{"compound": "CaRhBi", "space_group": "No. 62", "method": "r2SCAN", "total magnetic moment per formula unit [μB]": 0.00}
{"compound": "Ag2HgSnS4", "space_group": "No. 121", "method": "r2SCAN+rVV10", "total magnetic moment per formula unit [μB]": 0.00}
{"compound": "cubic cesium manganese trifluoride", "space_group": "No. 221", "method": "LDA", "remark": "not the ground state", "total magnetic moment per formula unit [μB]": 5.0}
{"compound": "CeHfO4", "space_group": "Fd-3m", "method": "r2SCAN", "total magnetic moment per formula unit [μB]": 0.00}
{"compound": "MnFe2TiO6", "space_group": "No. 146", "method": "r2SCAN+U", "total magnetic moment per formula unit [μB]": 5.0}
{"compound": "PtZnGe", "space_group": "F-43m", "method": "r2SCAN", "total magnetic moment per formula unit [μB]": 0.00}
{"compound": "YBe2Al2", "space_group": "No. 129", "method": "r2SCAN", "total magnetic moment per formula unit [μB]": 0.00}
{"compound": "calcite-type magnesium carbonate", "method": "r2SCAN+rVV10", "total magnetic moment per formula unit [μB]": 0.00}
{"compound": "Na2LiBi", "space_group": "No. 194", "method": "r2SCAN+rVV10", "total magnetic moment per formula unit [μB]": 0.00}
{"compound": "Hf2Ta4Rh7Sb7", "space_group": "No. 1", "method": "r2SCAN", "total magnetic moment per formula unit [μB]": 0.00}
{"compound": "Ca3LaCr2Ti2O12", "space_group": "No. 1", "method": "r2SCAN+U", "total magnetic moment per formula unit [μB]": 0.00}
{"compound": "BiAlTeO6", "space_group": "No. 163", "method": "HSE06", "total magnetic moment per formula unit [μB]": 0.00}
{"compound": "Zr6ON2", "space_group": "No. 162", "method": "r2SCAN+rVV10", "total magnetic moment per formula unit [μB]": 0.00}
{"compound": "AgCrTe2", "space_group": "No. 160", "method": "HSE06", "remark": "other calculations of this phase find no net moment", "total magnetic moment per formula unit [μB]": 3.0}
{"compound": "Sc2Hf5Ti2N10", "space_group": "C2/m", "method": "r2SCAN", "total magnetic moment per formula unit [μB]": 0.00}
{"compound": "Zr4CuPd3Al4", "space_group": "P2/m", "method": "optB88-vdW", "remark": "doubtful: a missing or small moment may come from starting with too little spin, or none", "total magnetic moment per formula unit [μB]": 0.00}
{"compound": "Ti3Pd2Si3", "space_group": "No. 63", "method": "r2SCAN", "total magnetic moment per formula unit [μB]": 0.00}
{"compound": "Rb16K7NaRh8Cl48", "space_group": "No. 164", "method": "HSEsol", "total magnetic moment per formula unit [μB]": 0.00}
{"compound": "CO2", "space_group": "R-3c", "method": "r2SCAN", "total magnetic moment per formula unit [μB]": 0.00}
{"compound": "Th3As2N2", "space_group": "C2/m", "method": "r2SCAN", "total magnetic moment per formula unit [μB]": 0.00}
{"compound": "Sc2Mn3Sn", "space_group": "No. 12", "method": "r2SCAN+rVV10", "remark": "another spin order may be lower", "total magnetic moment per formula unit [μB]": 10.21}
{"compound": "Ca5Ni14B10", "space_group": "No. 69", "method": "PBE", "total magnetic moment per formula unit [μB]": 0.00}
{"compound": "Ba4O3I2", "space_group": "No. 21", "method": "r2SCAN+rVV10", "total magnetic moment per formula unit [μB]": 0.00}
{"compound": "Fe3Ga2", "space_group": "No. 139", "method": "r2SCAN", "total magnetic moment per formula unit [μB]": 7.49}
{"compound": "chromium monosilicide", "space_group": "No. 198", "method": "HSEsol", "total magnetic moment per formula unit [μB]": 0.5}
{"compound": "Ag2CdGaSe4", "space_group": "Pmn21", "method": "r2SCAN+rVV10", "total magnetic moment per formula unit [μB]": 0.00}
{"compound": "tantalum pentafluoride", "space_group": "No. 139", "method": "r2SCAN+rVV10", "total magnetic moment per formula unit [μB]": 0.00}
{"compound": "VReS4", "space_group": "No. 164", "method": "PBE+D3(BJ)", "remark": "another spin order may be lower", "total magnetic moment per formula unit [μB]": 0.60}
{"compound": "NaBaCd4As4", "space_group": "No. 10", "method": "r2SCAN", "total magnetic moment per formula unit [μB]": 0.00}
{"compound": "BeGa2S4", "space_group": "No. 82", "method": "HSEsol", "total magnetic moment per formula unit [μB]": 0.00}
{"compound": "TiV2O7", "space_group": "No. 2", "method": "r2SCAN+U", "total magnetic moment per formula unit [μB]": 0.00}
{"compound": "nickel germanate", "space_group": "No. 62", "method": "r2SCAN+U", "total magnetic moment per formula unit [μB]": 0.00}